Calculations on MgV2Ru3 (P4/mmm) with r2SCAN yield a unit-cell volume (Z = 1) of 83.46 Å³.

Calculations on CdTaNO2 (P4mm) with HSE06 yield a unit-cell volume (Z = 1) of 66.26 Å³.

With r2SCAN, we obtain for Y5Rh4Ga (P4/mmm) a unit-cell volume (Z = 1) of 205.2 Å³ and a volume per atom of 20.52 Å³.

With MACE-MPA-0 (machine-learned potential), we obtain for theta-alumina a unit-cell volume (Z = 4) of 193.1 Å³ and a volume per atom of 9.657 Å³.

With HSE06, we obtain for Ba2Zn4Mn2As2Te5 (I-4m2) a unit-cell volume of 854.7 Å³ and a number of atoms in the cell of 30.

Calculations on Ca8LiPd3 (P422) with PBEsol yield a unit-cell volume of 331.9 Å³ and a number of atoms in the cell of 12.

Calculations on YScAu2Cd2 (P4/mmm) with SevenNet-0 (machine-learned potential) yield a unit-cell volume (6 atoms) of 129.7 Å³.

With OFR2, we obtain for BaScB2O6 (R-3) a unit-cell volume (hexagonal axes) of 386.8 Å³, a number of formula units Z of 3 and a volume per atom of 12.89 Å³.

Calculations on lithium zinc vanadate (Cmcm) with r2SCAN yield a unit-cell volume (Z = 4) of 313.9 Å³.

With PBEsol, we obtain for SiGe8C (R3m) a unit-cell volume (hexagonal axes, Z = 3) of 610.3 Å³ and a volume per atom of 20.34 Å³.

With PET-OMAD-S (machine-learned potential), we obtain for Sr2Zn3Al (P-6m2) a unit-cell volume (Z = 1) of 147.8 Å³.

With PET-OMat-S (machine-learned potential), we obtain for Ge2BiSbTe6 (Cm) a unit-cell volume (Z = 2) of 637.8 Å³ and a volume per atom of 31.89 Å³.